{"formula": "TiAl2Si", "sg": "I-4m2", "xc": "PBEsol+DMFT", "largest lasting moment of a d shell in the paramagnet [μB]": 0.054, "largest instantaneous moment of a d shell [μB]": 1.651, "mass enhancement of the quasiparticles": 1.115}
{"formula": "RbLiWS4", "sg": "P21/m", "xc": "r2SCAN with spin–orbit coupling", "valence spin splitting [meV]": 0.00, "valence spin splitting coefficient α [eV Å]": 0.00, "conduction spin splitting [meV]": 0.00, "conduction spin splitting coefficient α [eV Å]": 0.00}